Calculated properties

La₅Mo₂O₁₂ in P1 | r²SCAN | mean-field ordering temperature 502 K | Weiss temperature θ_W -231 K | bandwidth of spin-wave excitations 320 meV
Fe₄OF₆ in P-1 | r2SCAN+U | mean-field ordering temperature 83 K | Weiss temperature θ_W -152 K | bandwidth of spin-wave excitations 13 meV | max. magnon speed 3.9 km s⁻¹ | slowest magnon speed 0.39 km s⁻¹
Rb₂Co₂PdS₄ in C2/m | r²SCAN | mean-field ordering temperature 151 K | Weiss temperature θ_W 147 K | bandwidth of spin-wave excitations 147 meV | max. magnon speed 4.0 km s⁻¹
Bi₂AuF₁₂ in P-1 | r2SCAN+rVV10 | mean-field ordering temperature 30 K | Weiss temperature θ_W -22 K
CuC₂S₂O₆F₆ (Cu(OTf)2) in P-1 | r2SCAN+rVV10 | mean-field ordering temperature 32 K | Weiss temperature θ_W -28 K | bandwidth of spin-wave excitations 17 meV | max. magnon speed 11 km s⁻¹ | slowest magnon speed 0.35 km s⁻¹
Hf₂FeRu in P4/mmm | r²SCAN | mean-field ordering temperature 440 K | Weiss temperature θ_W 360 K
NaTcH₂Cl₈ in C2/m | r²SCAN | mean-field ordering temperature 172 K | Weiss temperature θ_W 172 K
CuMoTeO₆ in P-42₁m | r2SCAN+U+rVV10 | mean-field ordering temperature 27 K | Weiss temperature θ_W 27 K
YV₂Ru₂ in I4/mmm | r²SCAN (remark: The state that began with all its spins parallel has lost its moments, and lies 3.1 meV per spin above this order in r2SCAN, which is far less than parallel spins do in the model. So its spins don't follow the model, and none of these values can be relied on) | mean-field ordering temperature 201 K | bandwidth of spin-wave excitations 374 meV